Calculated properties

According to SevenNet-0 (machine-learned potential), tetragonal Ru₄La₂GeSb₃ (P4̄m2) (remark: without LO-TO splitting) has a highest optical phonon frequency at Γ of 193 cm-1.
According to r2SCAN+rVV10, monoclinic SnIn₂CaTe₄ (P2/m) (remark: without LO-TO splitting) has a highest optical phonon frequency at Γ of 187 cm-1.
According to r2SCAN, rhombohedral Al₄Zr₃C₆ (R3̄m) (remark: without LO-TO splitting) has a highest optical phonon frequency at Γ of 812 cm-1.
At the r2SCAN+U level, monoclinic GaCoF₅ (C2/c) (remark: without LO-TO splitting) shows a highest optical phonon frequency at Γ of 645 cm-1.